First-principles data

Q: What does DFT-PBEsol give for Co4Al3GaGe4 (I4mm)?
A: The volume of the unit cell is 333.4 Å³ and the number of formula units Z is 2.

Q: What does HISS give for SnIn2Hf (I-4m2, tetragonal)?
A: The volume of the conventional unit cell (Z = 2) is 177.1 Å³.

Q: What does SevenNet-l3i5 (machine-learned potential) give for FeCeSi (P4/nmm, tetragonal)?
A: The volume of the unit cell (Z = 2) is 110.0 Å³.

Q: What does SevenNet-0 (machine-learned potential) give for Ni3Mg2O8 (C2/m, monoclinic)?
A: The cell volume is 261.9 Å³ and the number of atoms in the cell is 26.

Task: estimate the DFT-r2SCAN result for Ti3PO2 (P-3m1, trigonal).
Answer: conventional cell volume 69.90 Å³ and number of atoms in the cell 6

Task: estimate the DFT-r2SCAN result for AuNi2La2 (Cmmm, orthorhombic).
Answer: unit cell volume 214.4 Å³ and number of atoms in the cell 10

Task: estimate the GFN1-xTB (tight binding) result for MoW2S4Se2 (P-6m2, hexagonal) (remark: doubtful: it relaxed to a cell whose proportions differ from the given one's by over 8%).
Answer: volume of the conventional unit cell 163.1 Å³ and number of atoms in the cell 9

Task: estimate the DFT-HSE06 result for InZnAgTi (P4mm, tetragonal).
Answer: unit cell volume 70.21 Å³, number of formula units Z 1 and volume per atom 17.55 Å³